First-principles data

CaLaON (F-43m) by a learned potential, quasi-harmonic to first order, at constant pressure, on a structure that the potential relaxed and DFT didn't → constant-pressure heat capacity at 300 K from a machine-learning potential 88.4 J/(mol K)
niobium(II) oxide (NbO) (Pm-3m, #221) by PET-OMAD, quasi-harmonic to first order, at constant pressure (on a structure that the potential relaxed and DFT didn't) → constant-pressure heat capacity at 300 K from a machine-learning potential 41.2 J/(mol K) [experiment: heat capacity 41.3 J/(mol K) (300 K)]
Hf3Si2 (P4/mbm, #127) by PET-OMAD, quasi-harmonic to first order, at constant pressure (on a structure that the potential relaxed and DFT didn't) → constant-pressure heat capacity at 300 K from a machine-learning potential 116.0 J/(mol K)
ZnCuCa (P-62m, #189) by PET-OMAD, quasi-harmonic to first order, at constant pressure, on a structure that the potential relaxed and DFT didn't → constant-pressure heat capacity at 300 K from a machine-learning potential 73.5 J/(mol K)
PbTl4RhPr (P4/mmm, #123) by a learned potential, quasi-harmonic to first order, at constant pressure, on a structure that the potential relaxed and DFT didn't → constant-pressure heat capacity at 300 K from a machine-learning potential 177.8 J/(mol K)
YCrO4 (I41/amd) by PET-OMat, quasi-harmonic to first order, at constant pressure (on a structure that the potential relaxed and DFT didn't) → constant-pressure heat capacity at 300 K from a machine-learning potential 115.8 J/(mol K)
neodymium orthoarsenate (NdAsO4) (I4_1/amd, #141) by PET-OMat, quasi-harmonic to first order, at constant pressure (on a structure that the potential relaxed and DFT didn't) → constant-pressure heat capacity at 300 K from a machine-learning potential 114.6 J/(mol K)
BaKP (P-62m, #189) by a learned potential, quasi-harmonic to first order, at constant pressure, on a structure that the potential relaxed and DFT didn't → constant-pressure heat capacity at 300 K from a machine-learning potential 74.4 J/(mol K)
PdLuAs (P-62m, #189) by a learned potential, quasi-harmonic to first order, at constant pressure, on a structure that the potential relaxed and DFT didn't → constant-pressure heat capacity at 300 K from a machine-learning potential 74.1 J/(mol K)
CeMgRh2 (Fm-3m) by a learned potential, quasi-harmonic to first order, at constant pressure, on a structure that the potential relaxed and DFT didn't → constant-pressure heat capacity at 300 K from a machine-learning potential 97.2 J/(mol K)
Zr2CSb (P6_3/mmc, #194) by a learned potential, quasi-harmonic to first order, at constant pressure, on a structure that the potential relaxed and DFT didn't → constant-pressure heat capacity at 300 K from a machine-learning potential 86.8 J/(mol K)
WTaTb2C3 (Cm, #8) by PET-OMat, quasi-harmonic to first order, at constant pressure, on a structure that the potential relaxed and DFT didn't → constant-pressure heat capacity at 300 K from a machine-learning potential 142.8 J/(mol K)
Ni2HgIn (Fm-3m) by a learned potential, quasi-harmonic to first order, at constant pressure, on a structure that the potential relaxed and DFT didn't → constant-pressure heat capacity at 300 K from a machine-learning potential 100.0 J/(mol K)
Nb2MgCN2 (P-3m1, #164) by a learned potential, quasi-harmonic to first order, at constant pressure, on a structure that the potential relaxed and DFT didn't → constant-pressure heat capacity at 300 K from a machine-learning potential 112.2 J/(mol K)
Tl4Hg3 (I-43d, #220) by a learned potential, quasi-harmonic to first order, at constant pressure, on a structure that the potential relaxed and DFT didn't → constant-pressure heat capacity at 300 K from a machine-learning potential 189.7 J/(mol K)
Tl2Mo3As3 (P-6m2, #187) by a learned potential, quasi-harmonic to first order, at constant pressure, on a structure that the potential relaxed and DFT didn't → constant-pressure heat capacity at 300 K from a machine-learning potential 194.4 J/(mol K)